DFT results

At the r2SCAN level, Na$_2$CrVN$_4$ (I$\bar{4}$) shows an on-site magnetic moment m_Cr of 0.75 μ_B, an on-site magnetic moment m_V of 0.28 μ_B and an on-site magnetic moment m_N of -0.07 μ_B.
At the r2SCAN level, HfCoPt$_2$ (I4/mmm) shows an on-site magnetic moment m_Hf of -0.12 μ_B, an on-site magnetic moment m_Co of 1.91 μ_B and an on-site magnetic moment m_Pt of 0.12 μ_B.